According to RPBE, skutterudite cobalt triarsenide (space group Im3̄) has a unit cell dimension a of 8.325 Å. Experiment gives it a = 8.206 Å (skutterudite, 298 K).